DFT results

[DFT-PBEsol] ordered Mg1.5Zn0.5Pt3Si [R3m]: volume of the conventional unit cell (hexagonal axes) = 565.9 Å³, number of atoms in the cell = 36
[PET-OMat-S (machine-learned potential)] MgFeF4 (magnesium iron fluoride) [Cmmm]: volume of the conventional unit cell = 145.0 Å³, number of formula units Z = 2